Computed values

Task: estimate the r²SCAN result for scandium sesquiselenide (C2/c, no. 15) (temperature: 600 K).
Answer: intragrain lattice thermal conductivity along a for a grain size of 100 nm 1.3 W/mK, lattice contribution to the thermal conductivity along b within one grain of size 100 nm 1.4 W/mK and c-axis κ$_{ph}$ within one 100 nm crystallite 1.7 W/mK